With r2SCAN+rVV10, we obtain for CsBSe3 (Cc) a unit-cell volume (20 atoms) of 569.8 Å³. With DFT-PBEsol, we obtain for SrSc2HfO6 (P-3m1) a unit-cell volume (Z = 1) of 133.7 Å³. Calculations on ScY2AlO6 (R3) with SevenNet-l3i5 (machine-learned potential) yield a unit-cell volume (hexagonal axes, Z = 3) of 373.7 Å³ and a volume per atom of 12.46 Å³. Calculations on Sc3OsC4 (C2/m) with DFT (r2SCAN) yield a unit-cell volume of 369.6 Å³ and a number of atoms in the cell of 32. With r2SCAN+rVV10, we obtain for C4H14F4N2O2V (P-1) a unit-cell volume (54 atoms) of 405.0 Å³. Calculations on CoNi3Si4 (Pm) with GFN1-xTB (tight binding) (remark: doubtful: it relaxed to a cell whose proportions differ from the given one's by over 8%) yield a unit-cell volume (Z = 1) of 106.4 Å³ and a volume per atom of 13.30 Å³. With DFT (LDA), we obtain for Si5C3 (P-43m) a unit-cell volume (8 atoms) of 98.85 Å³. Calculations on VGa4 (Im-3m) with DFT-PBEsol yield a unit-cell volume (Z = 2) of 188.9 Å³. Calculations on Ta7Pt6 (R-3m) with vdW-DF3-opt1 yield a unit-cell volume (hexagonal axes) of 648.2 Å³ and a number of formula units Z of 3. With PBE+D3(BJ), we obtain for HfSSe (P3m1) (remark: doubtful) a unit-cell volume (3 atoms) of 68.62 Å³. Calculations on CuPdNiGa (F-43m) with PET-OMat-S (machine-learned potential) yield a unit-cell volume of 208.0 Å³ and a number of atoms in the cell of 16. With DFT-PBEsol, we obtain for Ta3WN4 (P-6m2) a unit-cell volume (Z = 1) of 83.86 Å³. Calculations on InAl4Sb2As3 (I-4m2) with hybrid DFT (HSE06) yield a unit-cell volume of 529.4 Å³ and a number of formula units Z of 2. Calculations on NiPd2Zn9 (P-1) with DFT (r2SCAN) yield a unit-cell volume of 164.5 Å³ and a number of atoms in the cell of 12. Calculations on TmNiIn4 (Cmcm) with DFT (r2SCAN) yield a unit-cell volume (Z = 4) of 514.1 Å³. Calculations on Al3SeS3 (I-43m) with DFT (r2SCAN) yield a unit-cell volume of 1021 Å³ and a number of atoms in the cell of 56. Calculations on TiVRhGa (F-43m) with MACE-MPA-0 (machine-learned potential) yield a unit-cell volume of 227.8 Å³ and a number of atoms in the cell of 16. Calculations on Pb2SSe (Pmn2_1) with DFT-PBEsol yield a unit-cell volume of 216.9 Å³ and a number of formula units Z of 2. With hybrid DFT (HSE06), we obtain for orthorhombic CaHfO3 (Pnma) a unit-cell volume (Z = 4) of 254.4 Å³. Calculations on TiTa2AgZnSn2Ge (Pm) with DFT (r2SCAN) yield a unit-cell volume of 1538 Å³, a number of atoms in the cell of 80 and a volume per atom of 19.23 Å³. Calculations on TiPt7Si8 (Pm) with DFT (r2SCAN) yield a unit-cell volume of 242.6 Å³, a number of atoms in the cell of 16 and a volume per atom of 15.16 Å³. Calculations on BeZnTe2 (P-4m2) with PET-OMat-S+D3(BJ) (machine-learned potential) yield a unit-cell volume of 99.50 Å³ and a number of formula units Z of 1. Calculations on L21 Co2FeAl with TM yield a unit-cell volume (16 atoms) of 179.2 Å³. Calculations on NiRh2Zn (P4/mmm) with DFT (r2SCAN) yield a unit-cell volume of 51.28 Å³ and a number of formula units Z of 1. With DFT (LDA), we obtain for Ge2Sb2Se2S3 (Cm) a unit-cell volume of 412.4 Å³ and a number of formula units Z of 2. Calculations on Fe13Pb3 (Pm-3m) with DFT (r2SCAN) yield a unit-cell volume (Z = 1) of 224.8 Å³ and a volume per atom of 14.05 Å³. With DFT-PBE, we obtain for In2CN (R-3m) a unit-cell volume (hexagonal axes, 12 atoms) of 163.1 Å³ and a volume per atom of 13.59 Å³. With DFT-PBE, we obtain for CdZn3S4 (P3m1) a unit-cell volume of 172.7 Å³ and a number of formula units Z of 1. With DFT-PBE, we obtain for CrN (I4/mmm) a unit-cell volume (4 atoms) of 35.36 Å³. Calculations on ordered Ba0.2Ca0.8O (C2/m) with DFT-PBEsol yield a unit-cell volume of 300.8 Å³, a number of atoms in the cell of 20 and a volume per atom of 15.04 Å³. Calculations on CdCoPO5 (C2) with PBE+U yield a unit-cell volume of 652.3 Å³, a number of formula units Z of 6 and a volume per atom of 13.59 Å³. Calculations on Ca7Cu16MnS16 (P-3m1) with DFT (r2SCAN) yield a unit-cell volume of 675.2 Å³ and a number of formula units Z of 1.